Task: estimate the r2SCAN+rVV10 result for EuCaCs2Sb2 in No. 115.
Answer: formation energy relative to the convex hull 2 meV atom⁻¹, cohesive energy (E_coh) 2.96 eV per atom, density 4.42 g/cm^3 and ΔH_f (incl. SOC) -0.997 eV per atom

Task: estimate the r2SCAN+rVV10 result for Cs2PdCrS4 in Fddd.
Answer: formation energy relative to the convex hull 111 meV atom⁻¹, cohesive energy (E_coh) 3.73 eV per atom and density 4.10 g/cm^3